Calculated properties

[G0W0@PBEsol] moncheite (platinum ditelluride), start: PBEsol: lifetime of electrons at 2 eV by G0W0 from PBEsol = 4.7 fs, inelastic mean free path of electrons at 2 eV by G0W0 from PBEsol = 3.5 nm, lifetime of holes at 2 eV by G0W0 from PBEsol = 9.7 fs, inelastic mean free path of holes at 2 eV by G0W0 from PBEsol = 6.3 nm, inelastic mean free path of electrons at 5 eV by G0W0 from PBEsol = 2.2 nm
[DFT-LDA] tetragonal URhGa5 (P4/mmm): energy of formation = -0.4 eV/atom
[r²SCAN+SOC] TaVRhIr (I-4m2): orbital moments (spins along b, V) = -0.017 μB, orbital moments (spins along b, Rh) = 0.003 μB
[vdW-DF-cx] rhombohedral NaNbS3 (R-3): lowest optical phonon at the zone centre (negative if imaginary) = 63.12 cm⁻¹